Computed values

We ran r2SCAN on CaGaO(BO3) (space group Ccc2) and found that its stiffness matrix element C11 is 107 GPa, its stiffness matrix element C12 is 80.1 GPa, its stiffness matrix element C13 is 59.8 GPa, its stiffness matrix element C22 is 124 GPa, its stiffness matrix element C23 is 56.3 GPa and its stiffness matrix element C33 is 178 GPa.
We ran PBEsol on V3Co2 (space group C2/c) (using the Mn3Co2 cell parameters) and found that its DOS near EF (about ±0.2 eV) is 1.141 states/eV per atom.
When NaInGa4Se8 (space group P-42m) is calculated with r2SCAN, the directionally averaged hole effective mass (harmonic mean) is 1.050 m_e.
We ran r2SCAN with HSE06 band edges on a Eu substitutional on Sr in SrBe2N2 (space group I4/mcm) (growth conditions giving the lowest defect formation energy) and found that its ΔHf (EF = E_VBM + Eg/2) is -0.02 eV.
We ran r2SCAN on defect chalcopyrite zinc indium selenide and found that its cell length a is 5.748 angstrom, its cell length c is 11.64 angstrom, its crystal density is 5.277 g cm⁻³ and its average nearest-neighbor distance ⟨dNN⟩ is 2.511 angstrom. Measurements on it find a = 5.711, c = 11.42 Å (defect chalcopyrite, 298 K) and a density of 5.44 g/cm³ (defect chalcopyrite).
We ran r2SCAN on ZrSnS2 (space group P63/mmc) and found that its atomic volume is 24 Å^3/atom.
When hexagonal close-packed nickel is calculated with PBEsol, the cell length a is 2.447 angstrom, the cell length c is 4.014 angstrom, the crystal density is 9.367 g cm⁻³, the average nearest-neighbor distance ⟨dNN⟩ is 2.447 angstrom and the smallest interatomic separation is 2.447 angstrom. As measured, it has a = 2.5, c = 4.09 Å (hexagonal, condensed from nickel vapour). As measured, Ni (fcc, Fm-3m) has a density of 8.9 g/cm³ (298 K).
When Y8RhSe7 (space group Cmmm) is calculated with r2SCAN, the shear modulus is 43 GPa and the modulus of elasticity in tension is 108 GPa.
When strontium dioxide (SrO2) (space group C2/c) (at T = 300 K) is calculated with r2SCAN, the Λ_median of heat-carrying phonons is 10 nm, the median speed of heat-carrying phonons is 2.6 km s⁻¹ and the median τ of heat-carrying phonons is 3.8 ps.
We ran PBE on sodium chlorate (NaClO3) (space group P213) and found that its ΔEf is -0.7 eV/atom. Experiment gives it a formation enthalpy of -359 kJ/mol (298 K).
We ran SevenNet-0 (machine-learned potential) on Ti3Cu2NiGaAl2 (space group Amm2) (remark: doubtful: it relaxed to a cell whose proportions differ from the given one's by over 8%) and found that its K0 is 126 GPa.
When Na2AgAuTe2 (space group P-6m2) is calculated with HSE06, the atomic volume is 27 Å^3/atom.
When Ba7Cl2F12 (space group P-6) is calculated with r2SCAN, the Frohlich constant for electrons is 4.54, the e⁻ polaron binding energy is 179 meV, the electron polaron effective mass is 2.1 m_e, the Fröhlich electron-phonon coupling parameter for holes is 16.3 and the average LO phonon energy is 37 meV.
When SrCa2AlO (space group P4/mmm) is calculated with r2SCAN, the atomic volume is 24 Å^3/atom.
We ran r2SCAN on Sc4GeC2S (space group P-6m2) and found that its K0 is 119 GPa.
When inverse spinel dicobalt titanate (space group Imma) is calculated with r2SCAN+U, the minimum titanium–oxygen bond distance d_min is 1.95 angstrom and the minimum cobalt–oxygen bond distance d_min is 1.96 angstrom.